Computed values

Formula  Space group  System  Method  Remark  Result
La3Ni6Zn2  Im-3m  -  DFT (r2SCAN)  -  real relative permittivity (n² − k²) at 633 nm -4.9; absorptive part ε_2 of the complex permittivity for 633 nm light 28
Cu2Au6Ga  #136  -  DFT (r2SCAN)  -  Fermi-level DOS including spin-orbit effects 0.30 per eV per atom
CuMg4O5  #1  -  r2SCAN+U  -  shear modulus 99 GPa; elastic modulus 247 GPa
Al4Zr2C5  #12  Cu_Al (site 2 of 2), 1 out of 12  DFT (PBEsol)  doubtful: it relaxed to a cell whose proportions differ from the given one's by over 8%  substitution energy E_sub 2.84 eV
NiRu3P2  #26  -  hybrid DFT (HSE06)  -  calculated band gap E_g 0.00 eV
Ca2RhAgC  #123  -  DFT (r2SCAN)  -  unscreened intraband plasma energy 4.55 eV; minimum principal-axis bare plasma energy ħω_p,min 2.39 eV; lowest volume plasmon energy E_p 5.74 eV; quasi-static Q_LSPR (−ε_1/ε_2) at 633 nm 0.02; solar absorptance α_s (opaque) 45 %; T_vis of a 10 nm film 37 %
In3Te4  #12  -  r2SCAN+rVV10  -  unscreened intraband plasma energy 2.69 eV; minimum principal-axis bare plasma energy ħω_p,min 1.56 eV; lowest volume plasmon energy E_p 14.39 eV; solar absorptance α_s (opaque) 58 %; T_vis of a 10 nm film 35 %; energy width ΔE of the hyperbolic window 0.08 eV
K2HfTe3O12  #166  -  DFT (r2SCAN)  -  valence-band hole effective mass within the ab plane 6.0 mₑ; hole effective mass along the c axis 1.5 mₑ
Sr2TiO3F2  P4/nmm  -  DFT (r2SCAN)  -  VB1–VB2 splitting 0.00 eV
Cs3KTe2O8  #164  -  DFT (r2SCAN)  -  bulk/shear modulus ratio 1.87; longitudinal speed of sound 3.01 km s⁻¹; v_t 1.68 km s⁻¹; average sound velocity 1.87 km s⁻¹; Debye temperature (Θ_D) 198 K; amorphous limit of the lattice thermal conductivity 0.45 W/(m·K)
Li4MnAlO6  C2  -  hybrid DFT (HSE06)  -  calculated energy gap for one spin direction 4.90 eV
La2Ni2Zn  Immm  -  r2SCAN+rVV10+SOC  -  electronic DOS in a window of about ±0.4 eV centered on the Fermi energy 0.748 states/eV per atom
Ta3Fe8Al  #156  -  r2SCAN + SOC  -  magnetic hardness parameter 0.98; theoretical maximum energy product 267 kJ/m³; spin magnetisation 1.16 T
Tb-AV-22 (K3TbSi3O8(OH)2)  -  -  hybrid DFT (HSE06)  4f levels left out  calculated minimum direct band gap 6.50 eV
ScMg2Ru  #99  -  DFT (r2SCAN)  -  mean net atomic charge of Sc from Bader analysis 1.36 e; mean net atomic charge of Mg from Bader analysis 0.68 e; mean net atomic charge of Ru from Bader analysis -2.71 e
RuSbAs  Pmn21  electrons  HSE06 + SOC  -  900 K Seebeck coefficient when doped to 1e+19 carriers per cubic centimeter -406 uV/K; 900 K Seebeck coefficient when doped to 1e+20 carriers per cubic centimeter -266 uV/K; 900 K Seebeck coefficient when doped to 1e+21 carriers per cubic centimeter -113 uV/K